GdPtSbO6 [P312] by r2SCAN => bulk-to-shear modulus ratio 2.37, longitudinal speed of sound 5.59 km s⁻¹, transverse elastic wave velocity v_t 2.91 km s⁻¹, Debye-averaged speed of sound 3.25 km s⁻¹, Debye temperature θ_D 411 K, glass limit of κ_lat 1.1 W/mK
Ba3SrSb2O9 [P-1] by r2SCAN => bulk-to-shear modulus ratio 2.99, longitudinal speed of sound 4.77 km s⁻¹, transverse elastic wave velocity v_t 2.29 km s⁻¹, Debye-averaged speed of sound 2.58 km s⁻¹, Debye temperature θ_D 302 K, glass limit of κ_lat 0.81 W/mK